Calculations on MgMnIn4Se8 in R3m (at 300 K) with r2SCAN+rVV10 yield a frequency below which heat is carried (50%) of 24 cm-1 and a frequency below which heat is carried (90%) of 70 cm-1.
Calculations on cubic K4CaNp3O12 in Im-3m (T = 300 K) with r²SCAN yield a frequency below which heat is carried (50%) of 71 cm-1 and a frequency below which heat is carried (90%) of 408 cm-1.
With r²SCAN, we obtain for rhombohedral In3O3N in R-3m (T = 600 K) a frequency below which heat is carried (50%) of 54 cm-1 and a frequency below which heat is carried (90%) of 127 cm-1.
Calculations on tetragonal Ba2HfO2S2 in I4/mmm (T = 300 K) with r²SCAN yield a frequency below which heat is carried (50%) of 78 cm-1 and a frequency below which heat is carried (90%) of 271 cm-1.
With r2SCAN+rVV10, we obtain for CrW3S8 in P-6m2 (at 300 K) a frequency below which heat is carried (50%) of 102 cm-1 and a frequency below which heat is carried (90%) of 150 cm-1.
Calculations on Li3Sr2C6O6N6F in P63/m (at 600 K) with r²SCAN yield a frequency below which heat is carried (50%) of 73 cm-1 and a frequency below which heat is carried (90%) of 365 cm-1.
Calculations on tetragonal RbBa4Sb3O in I4/mcm (T = 600 K) with r2SCAN+rVV10 yield a frequency below which heat is carried (50%) of 29 cm-1 and a frequency below which heat is carried (90%) of 103 cm-1.
Calculations on Ca3BiTe in Cmce (at 600 K) with r2SCAN+rVV10 yield a frequency below which heat is carried (50%) of 29 cm-1 and a frequency below which heat is carried (90%) of 96 cm-1.
Calculations on RbV(HPO3)2 in Cmc21 (at 300 K) with r2SCAN+U yield a frequency below which heat is carried (50%) of 62 cm-1 and a frequency below which heat is carried (90%) of 171 cm-1.
With r2SCAN+rVV10, we obtain for cotunnite-type europium(II) chloride (T = 300 K) a frequency below which heat is carried (50%) of 33 cm-1 and a frequency below which heat is carried (90%) of 122 cm-1.
With r²SCAN, we obtain for BiTa7O19 in P-6c2 (at 300 K) a frequency below which heat is carried (90%) of 314 cm-1.
Calculations on Ca2LaNbO6 in Pc (at 300 K) with r²SCAN yield a frequency below which heat is carried (50%) of 52 cm-1 and a frequency below which heat is carried (90%) of 276 cm-1.